Simulation summary

crystal & symmetry & functional & result \\
\hline
Al$_{8}$MgSr$_{3}$ & R3m, #160 & DFT (r2SCAN) & distance between nearest aluminum atoms 2.81 Å; d$_{NN}$(Mg–Al) 3.27 Å; d$_{NN}$(Sr–Al) 3.29 Å \\
Ag$_{2}$LaCa$_{2}$Ge$_{2}$ & R$\bar{3}$m, #166 & DFT (r2SCAN) & d$_{NN}$(Ag–Ge) 2.66 Å; d$_{NN}$(Ca–Ge) 3.05 Å; d$_{NN}$(La–Ag) 3.37 Å \\
SrLi$_{4}$Br$_{6}$ & Cmcm, #63 & DFT (r2SCAN) & d$_{NN}$(Li–Br) 2.62 Å; d$_{NN}$(Sr–Br) 3.03 Å \\
ordered Rb$_{0.5}$K$_{0.5}$PbBi & Imm2, #44 & r2SCAN+rVV10 & d$_{NN}$(Pb–Bi) 3.18 Å; d$_{NN}$(K–Bi) 3.93 Å; d$_{NN}$(Rb–Bi) 3.94 Å \\